## RhPdAs [P-62m]
r2SCAN results
cell volume: 133.7 Å³
number of formula units Z: 3
volume per atom: 14.86 Å³

## tetragonal scheelite BiVO4 [I41/a]
r2SCAN results
cell volume: 305.0 Å³
number of formula units Z: 4
volume per atom: 12.71 Å³